{"compound": "Cs₂H₂P₂O₇", "space_group": "C2/c, #15", "method": "r2SCAN", "heat capacity C_v at 50 K [J/(mol K)]": 74, "heat capacity C_v at 100 K [J/(mol K)]": 113, "heat capacity C_v at 200 K [J/(mol K)]": 162, "heat capacity C_v at 298 K [J/(mol K)]": 198, "heat capacity C_v at 600 K [J/(mol K)]": 261, "heat capacity C_v at 1000 K [J/(mol K)]": 292}